DFT-r2SCAN run on Nb2VC2 (R-3m, #166) finished: magnetic moment = 0.00 μB/formula unit
DFT-r2SCAN run on Hf2TiO6 (P42/mnm) finished: magnetic moment = 0.00 μB/formula unit
TM run on MnTe (F-43m) (remark: not the ground state) finished: magnetic moment = 4.96 μB/formula unit
DFT-r2SCAN run on CuNiPd3Se4 (P21, #4) finished: magnetic moment = 0.00 μB/formula unit
r2SCAN+rVV10 run on MoMn3As3 (P2/m, #10) finished: magnetic moment = 6.99 μB/formula unit
DFT-r2SCAN run on MnV2Se3 (P-6m2, #187) finished: magnetic moment = 0.00 μB/formula unit
DFT-HSE06 run on La3MnFeSb3O14 (R-3m) (remark: another spin order may be lower) finished: magnetic moment = 9.00 μB/formula unit
r2SCAN+rVV10 run on CsK4Br5 (I4/m, #87) finished: magnetic moment = 0.00 μB/formula unit